Calculated properties

[GGA-PBEsol] SrCuF₄ (space group I4/mcm, no. 140): heat of formation = -2.73 eV/atom
[r²SCAN] Gd₂Rh₆B (space group R3m, no. 160): heat of formation = -0.62 eV/atom